Computed values

When CsCl (Pm-3m) is measured, the Young's modulus is 25 GPa. When CsCl (cubic, Pm-3m) is measured, the shear modulus is 10 GPa (polycrystal, 293 K). Calculations on B1 cesium chloride with DFT (PBEsol) yield a G<sub>H</sub> of 6.71 GPa, an E<sub>Hill</sub> of 17.49 GPa, a C<sub>11</sub> of 34.36 GPa, a C<sub>12</sub> of 5.05 GPa and a C<sub>44</sub> of 3.73 GPa. Calculations on Ca<sub>3</sub>Au<sub>5</sub> (P-62m) with DFT (PBEsol) yield a formation enthalpy of -0.72 eV/atom. Calculations on RaPoF<sub>6</sub> (R-3m) with r2SCAN meta-GGA yield a density of 6.55 g/cm3 and a cohesive energy of 4.13 eV/atom. With DFT (PBEsol), we obtain for Y<sub>2</sub>PS (P4/mmm) an electronic density of states near the Fermi level (within about 0.4 eV) of 0.300 states/eV per atom, a G<sub>H</sub> of 65.63 GPa, an E<sub>Hill</sub> of 161.0 GPa, a frequency of the highest optical mode at Γ in the computed cell of 304.3 1/cm, an isotropic Poisson ratio (VRH) of 0.227 and a speed of sound (longitudinal, polycrystalline) of 6.270 km/s. Calculations on InGaN2 (P3m1) (-1.2% uniaxial strain along [0001]) with PET-OMAD-S+D3(BJ) (machine-learned potential) yield an elastic strain energy of 1.516 meV/atom and an axial stress under uniaxial loading (tensile positive) of -3.075 GPa. Calculations on KBiHfS<sub>4</sub> (Pmma) with r²SCAN+rVV10 yield a density of 4.63 g/cm3 and a cohesive energy of 4.51 eV/atom. With r²SCAN+rVV10, we obtain for RuOCl<sub>2</sub> (Immm) a volume per atom of 18.2 Å³ per atom. Calculations on Rb2AgPdI5 (P4/mmm) with HSE06 hybrid DFT yield a calculated bandgap of 0.61 eV.